Calculated properties

Hf3Pt2 (space group C2/m) / MACE-MPA-0 (machine-learned potential) / volume of the unit cell 209.6 Å³ / number of formula units Z 2
K5V10O4F17 (space group P1) / r2SCAN+U / cell volume 486.0 Å³ / number of atoms in the cell 36
In3MnNa3S8 (space group R-3m) / DFT-r2SCAN / volume of the unit cell (hexagonal axes, 45 atoms) 974.2 Å³ / volume per atom 21.65 Å³
ordered InAs0.75Sb0.25 (space group Fmm2) / DFT-PBEsol / volume of the unit cell 952.8 Å³ / number of atoms in the cell 32
Ta6Co16Si7 (space group Fm-3m) / DFT-r2SCAN / volume of the conventional unit cell 1376 Å³ / number of atoms in the cell 116
Ge2ZrHfO6 (space group Pmm2) / DFT-r2SCAN / conventional cell volume 137.9 Å³ / number of atoms in the cell 10
Ir5Rh2Mn (space group I4/mmm) / DFT-r2SCAN / unit cell volume (16 atoms) 222.9 Å³ / volume per atom 13.93 Å³
PtNi4Mn (space group Cmmm) / DFT-r2SCAN / unit-cell volume 142.8 Å³ / number of atoms in the cell 12 / volume per atom 11.90 Å³
Ta7Sr4Na5O24 (space group R3) / DFT-r2SCAN / unit cell volume (hexagonal axes) 1525 Å³ / number of formula units Z 3
LaZn4Ga2 (space group P2/m) / DFT-HSE06 / conventional cell volume 129.4 Å³ / number of atoms in the cell 7 / volume per atom 18.49 Å³
CoZrGe2Si2 (space group R3m) / MACE-MPA-0 (machine-learned potential) / cell volume V (hexagonal axes, 18 atoms) 296.8 Å³ / volume per atom 16.49 Å³
Nb2SiC (space group P63/mmc) / DFT-r2SCAN / conventional cell volume 111.3 Å³ / number of atoms in the cell 8